Calculated properties

Task: estimate the MACE-MPA-0 (a learned potential that was trained on PBE), at its own relaxed structure and not DFT's result for B19 PtTi (Pmma).
Answer: cell volume V 62.56 Å³ and number of formula units Z 2

Task: estimate the MACE-MPA-0 (machine-learned potential) result for Al3InZn2O8 (Cm).
Answer: cell volume 302.6 Å³ and number of formula units Z 2